Calculated properties

At the EAM (force field) level, gamma-TiAl (space group P4/mmm) shows a cell volume (Z = 1) of 33.46 Å³. At the r²SCAN level, TiVWCo9 (space group R3m) shows a conventional cell volume (hexagonal axes) of 394.9 Å³ and a number of atoms in the cell of 36. At the MS0 level, Al3AgAs2Se2 (space group P-4m2, no. 115) shows a unit-cell volume of 191.1 Å³ and a number of formula units Z of 1. At the revPBE level, AlBiSb2 (space group P-4m2, no. 115) shows a cell volume V (4 atoms) of 150.2 Å³. At the SevenNet-0 (machine-learned potential) level, NiFe5 (space group P-1, no. 2) shows a unit-cell volume of 69.99 Å³ and a number of atoms in the cell of 6. At the r2SCAN+rVV10 level, cubic perovskite TaSrO3 shows a volume of the conventional unit cell of 65.05 Å³ and a number of atoms in the cell of 5. According to HISS, CoBa2O3 (space group Immm, no. 71) (remark: doubtful) has a unit-cell volume (Z = 2) of 198.8 Å³. According to N12, Al2In3Sb2As3 (space group Imm2, no. 44) has a unit cell volume of 561.4 Å³ and a number of formula units Z of 2.